orthorhombic BaCaSe6 (space group Amm2); HSE (remark: doubtful: the cell and its end members may not have kept one structure); ΔH_mix relative to BaSe3 (Cmcm) and CaSe3 (Cmcm): 22.93 meV atom⁻¹